[r2SCAN] TaYN2 (space group P6_3/mmc, No. 194): Y 4d projected DOS at the Fermi level (states/eV per Y atom) = 0.046, Ta 5d projected DOS at the Fermi level (states/eV per Ta atom) = 0.022, N 2p projected DOS at the Fermi level (states/eV per N atom) = 0.009